Computed values

## LaMgTl (P-62m)
DFT-r2SCAN results
plasmonic quality factor −ε1/ε2 at 633 nm: 0.18
opaque-surface solar absorptance α_sol: 40 %
daylight transmittance of a 10 nm film: 19 %
width of the photon-energy range with hyperbolic dispersion: 0.00 eV
average interband ε₂ between 800 and 2500 nm: 36